According to r2SCAN, tantalum cobalt arsenide (TaCoAs) in Pnma, No. 62 has a distance between the nearest cobalt and arsenic atoms of 2.33 Å and a distance between the nearest tantalum and arsenic atoms of 2.64 Å.
At the r2SCAN level, yttrium bismuth telluride (Y2BiTe) in R-3m, No. 166 shows a DOS near EF (about ±0.4 eV) of 0.413 states/eV per atom.
According to r2SCAN with HSE06 band edges, a Zn antisite on the Cu site (Zn_{Cu}) in copper zinc indium sulfide (CuZn3InS5) in P1, No. 1 (Wyckoff 1a (0.5, 0.87, 0.4), at the chemical potential limit that most favors the defect) (remark: further charges may be stable) has a formation energy (charge +1, Fermi level at VBM) of -1.02 eV and a formation energy (charge -1, Fermi level at VBM) of 3.36 eV.
According to PBEsol+D3(BJ), Ca2AgAu3Ge2S4Se4 in P2, No. 3 (remark: doubtful: it includes the strain energy of another functional's geometry) has a heat of formation of -0.54 eV atom⁻¹.
At the r2SCAN+rVV10 with HSE06 band edges level, monolayer MoTe2 on Sb(0001) (remark: this method failed a lab check: a barrier's change between two contacts, against spectra) shows a φBn of 0.341 eV and a φBp of 1.03 eV.
According to r2SCAN, the Mössbauer signal from 155Gd nuclei in Gd(SO4)F in Pnma, No. 62 has a Gd Mössbauer isomer shift with respect to a source in SmPd3 of 0.62 mm/s, a gadolinium nuclear quadrupole coupling e²Qq of -5.86 mm/s, a principal component of the electric field gradient at the gadolinium site of -13.3 ×10²¹ V/m² and an EFG asymmetry (Gd) of 0.11.
According to r2SCAN, holmium titanium germanide (HoTiGe) in P4/nmm, No. 129 (species: O2) has an energy liberated on incorporation of O2 of 12.23 eV per molecule and a first-step gravimetric O2 capacity of 3.9 %.
According to r2SCAN+rVV10, Y6BiSb3Te2 in C2/m, No. 12 has a modulus of rigidity (G) of 39.9 GPa, a Young's modulus E of 99.6 GPa, a negative ratio of transverse to axial strain of 0.25, a density of 6.36 g/cc, a modulus of hydrostatic compression of 65.5 GPa and a universal anisotropy index A^U of 1.3.
At the r2SCAN+rVV10 level, ZrFePt2 intermetallic in C2/m, No. 12 shows a magnetic moment of 0.51 μ_B/atom.
According to r2SCAN, cubic quadruple perovskite LaMn7O12 has a lattice parameter along the a axis of 7.462 Å, a density of 5.720 g/cc, a mean distance to the closest neighbouring atom of 1.986 Å, a minimum distance from La to its nearest neighbors of 2.654 Å and a maximum distance from La to its first-shell neighbors of 2.654 Å.
At the r2SCAN level, Sc11In9Ga4 in Cmmm shows a magnetic moment of 0.00 μ_B/atom.
At the HSE06 level, the (110) face of Ba3LaAg4 intermetallic in P4/mmm, No. 123 (5.6 Å thick film) shows a work function φ of 2.37 eV.